First-principles data

With r²SCAN, we obtain for Sr₃CoON₂ (space group P4/mmm, no. 123) a unit cell volume of 127.0 Å³, a number of atoms in the cell of 7 and a volume per atom of 18.14 Å³. With GGA-PBEsol, we obtain for SrPdSb (space group I41md) a cell volume of 315.9 Å³, a number of formula units Z of 4 and a volume per atom of 26.32 Å³. Calculations on MgSbS₂Cl (space group C2/m, no. 12) with r2SCAN+rVV10 yield a unit cell volume (20 atoms) of 445.6 Å³. Calculations on Nb2GaAl3 (space group R-3m) with GGA-PBEsol yield a volume of the conventional unit cell (hexagonal axes) of 277.6 Å³, a number of atoms in the cell of 18 and a volume per atom of 15.42 Å³. With r²SCAN, we obtain for MoRu₁₂ (space group Im3̄, no. 204) a volume of the unit cell of 369.6 Å³, a number of atoms in the cell of 26 and a volume per atom of 14.22 Å³. Calculations on GaTiO (space group P4/nmm, no. 129) with HSE yield a conventional cell volume of 84.49 Å³ and a number of atoms in the cell of 6. With PET-MAD-S 1.6 (machine-learned potential), we obtain for HfNb2TaSi4 (space group Pmm2) a conventional cell volume of 130.9 Å³ and a number of atoms in the cell of 8. With r2SCAN+D3(BJ), we obtain for Pd₃TaTeSe₇ (space group Pm, no. 6) a conventional cell volume of 260.9 Å³, a number of atoms in the cell of 12 and a volume per atom of 21.74 Å³.